Calculated properties

## AsSeCl (P3m1, No. 156), biaxially strained by +1.5% in the (0001) plane
PET-MAD-S 1.6+D3(BJ) (machine-learned potential) results
lowest optical phonon at the zone centre (negative if imaginary): 88.01 cm⁻¹

## ordered Sc2Te2.5S0.5 (P-1, No. 2)
HSE results
formation energy: -1.51 eV per atom

## Au2AlTe3 (Cc, No. 9)
r2SCAN+rVV10 results
states at Fermi level with spin-orbit coupling: 0.42 per eV per atom

## LaAu2AlSn (P4/nmm, No. 129)
r²SCAN results
unscreened plasma energy of free electrons: 4.78 eV
least unscreened plasma energy over polarisations: 4.41 eV
lowest plasmon: 12.22 eV
sunlight absorbed by an opaque piece: 43 %
daylight through a 10 nm film: 25 %
width of hyperbolic range: 0.00 eV